Calculated properties

MoO3 (molybdic oxide) (Pc), (10-1) surface, outermost layer a half layer of O, subsurface O, from the bulk band edges by r2SCAN meta-GGA → conduction band minimum below the vacuum level 5.96 eV; vs experimental value: MoO3 (Pnma): surface electron affinity 6.4 eV
Ca1 H6 K1 N3 (001) (P2_1/c), outermost layer H, subsurface NH (out of NH3), 2 H (out of NH3), N and K, from the bulk band edges by HSE06 hybrid DFT → conduction band minimum below the vacuum level 1.37 eV
AgFeS2 (I-42d), (101) surface, ending in S over Fe, from the bulk band edges by HSE06 hybrid DFT → conduction band minimum below the vacuum level 4.97 eV
B4C (Cm), (001) surface, ending in 2 B over BC, from the bulk band edges by r2SCAN meta-GGA → conduction band minimum below the vacuum level 2.60 eV
Cd2 Mg1 S3 (10-10) (P-3m1), thickness t = 13.1 Å by GGA-PBEsol → conduction band minimum below the vacuum level 5.35 eV
O6 Ti2 V1 (110) (P4_2/mnm), outermost layer 3 O, subsurface Ti4V2O6, from the bulk band edges by r²SCAN+U → conduction band minimum below the vacuum level 5.31 eV
LiH2PO3 (lithium dihydrogen phosphite) (Pna2_1), (100) surface, outermost layer O, subsurface Li, from the bulk band edges by r2SCAN meta-GGA → conduction band minimum below the vacuum level -0.29 eV
rutile zinc difluoride (100) (P4_2/mnm), outermost layer F, subsurface Zn, from the bulk band edges by r2SCAN meta-GGA → conduction band minimum below the vacuum level 4.83 eV